Task: estimate the PET-OMat-S (machine-learned potential) result for a (101)-oriented surface of rutile MoO2 (space group P4_2/mnm) (thickness t = 10.4 Å).
Answer: surface energy 1.4 J/m²

Task: estimate the r2SCAN meta-GGA result for LaMgPdGa2 (space group Imm2).
Answer: reflectance (450 nm) 50 %, reflectance (550 nm) 53 %, reflectance (633 nm) 59 % and reflectance (650 nm) 59 %

Task: estimate the PBE0 result for a Sr-for-Hf substitution next to a Ta-for-Hf substitution in ordered Hf0.5Zr0.5O2 (space group Pc) (ordered alloy structure) (remark: some electrons of Sr_Hf–Ta_Hf(-5) may be the host's own; Sr_Hf–Ta_Hf(-5) may not be converged; Sr_Hf–Ta_Hf(-6) can rearrange into a lower defect; some electrons of Sr_Hf–Ta_Hf(-6) may be the host's own; Sr_Hf–Ta_Hf(-6) may not be converged).
Answer: transition level above valence band (-5/-6) 5.94 eV

Task: estimate the r2SCAN meta-GGA result for Pd2SnTe (space group P21/c).
Answer: states at the Fermi level per eV per atom of its element (Pd 4d) 0.22, states at the Fermi level per eV per atom of its element (Sn 5s) 0.12, states at the Fermi level per eV per atom of its element (Sn 5p) 0.28, states at the Fermi level per eV per atom of its element (Te 5s) 0.033 and states at the Fermi level per eV per atom of its element (Te 5p) 0.36

Task: estimate the DFT-LDA result for SnRbSb (space group R3m).
Answer: volume 36 Å³ per atom

Task: estimate the r2SCAN meta-GGA result for MgPd2Sb (space group P4/mmm).
Answer: resistivity times mean free path along worst axis 12.1 ×10⁻¹⁶ Ω m²

Task: estimate the r2SCAN meta-GGA result for Au2Pt5Zr (space group Fmmm).
Answer: states at the Fermi level 0.41 per eV per atom

Q: What does r²SCAN+rVV10 give for SnCrSe2 (space group P2_1/m)?
A: The calculated band gap is 0.0 eV.

Task: estimate the r2SCAN meta-GGA result for CsPr(SO4)2 (space group Pnna).
Answer: mean Bader charge (Cs) 0.93 e, mean Bader charge (Pr) 2.39 e, mean Bader charge (S) 4.07 e and mean Bader charge (O) -1.43 e

Task: estimate the r2SCAN meta-GGA result for CsNaSeF6 (space group P312) (+1% biaxial strain in the (0001) plane) (remark: without LO-TO splitting).
Answer: highest zone-center phonon 524 cm⁻¹

Q: What does r²SCAN+rVV10 give for YSn2Se4 (space group Cmcm)?
A: The interband ε2 (3 eV) is 12 and the interband ε2 (5 eV) is 8.2.

Task: estimate the r²SCAN and PBEsol+U result for 1212-type Cu2YSr2TlO7 (remark: has imaginary modes).
Answer: electronic permittivity 6.82, refractive index 2.61, birefringence 0.300, reflectance below the gap 0.199, electronic polarisability 27.2 Å³ per formula unit and highest polar longitudinal frequency 686 cm-1

Q: What does r²SCAN + SOC give for free carriers (electrons) in Hg5TlCl11 (space group C2/m)?
A: The Seebeck coefficient at 300 K (doping 1e+18 per cm³) is -452 μV/K, the Seebeck coefficient at 300 K (doping 1e+19 per cm³) is -258 μV/K and the Seebeck coefficient at 300 K (doping 1e+20 per cm³) is -94 μV/K.

Q: What does vdW-DF-cx give for Ba2CoAuN (space group P4/mmm) (-1% biaxial strain in the (001) plane)?
A: The density of states within about 0.2 eV of the Fermi level is 0.464 states/eV per atom.

Q: What does r²SCAN+rVV10 give for RuGa2O7 (space group P2_1/c)?
A: The largest atomic moment is 0.92 μB, the magnetisation is 0.00 T and the lead of parallel spins over the best other order is -95 meV per magnetic atom.

Q: What does HSE06+D3 give for cubic perovskite MgKF3?
A: The highest phonon at Γ with LO-TO splitting is 576 cm⁻¹.